We ran r2SCAN+rVV10 on SnC2O4 (C2/c, monoclinic) and found that its calculated E_gap is 2.83 eV.
We ran HSE06+D3(BJ) on GaCl (C2/m) and found that its calculated E_gap is 1.25 eV.
When ordered BaSe1.5S0.5 (P1, triclinic) is calculated with HSE, the calculated E_gap is 1.65 eV.
When Eu(NH3)2(BH4)2 (Pbcn, orthorhombic) is calculated with r2SCAN+rVV10, the calculated E_gap is 1.31 eV.
When Cd3Zn3(BO3)4 (R3, rhombohedral) is calculated with r²SCAN, the calculated E_gap is 2.62 eV.
When Na3Ba(NO3)4 (R32, rhombohedral) is calculated with HSE, the calculated E_gap is 0.00 eV.
When ErCuO2 (R-3m, rhombohedral) is calculated with HSE (remark: 4f levels left out), the calculated E_gap is 3.94 eV.
We ran r²SCAN on Y2P4O13 (C222_1, orthorhombic) and found that its calculated E_gap is 6.43 eV.